Computed values

Formula	Space group	Functional	Unscreened plasma energy of free electrons [eV]	Least unscreened plasma energy over polarisations [eV]	Lowest plasmon [eV]	Plasmonic quality −ε1/ε2 at 633 nm	Sunlight absorbed by an opaque piece [%]	Daylight through a 10 nm film [%]
Ba₂PtSi	R3m	r2SCAN+rVV10	2.73	1.73	7.41	0.66	48	53
Y₃Mg₂RhIr₂In	Amm2	r²SCAN	3.27	2.90	13.36	0.12	40	23
La₂Au₂Zn	C2/m	r²SCAN	2.78	2.54	11.77	0.72	35	36
Ta₄RhPt₃	C2/m	r²SCAN	6.39	6.10	14.24	0.01	37	15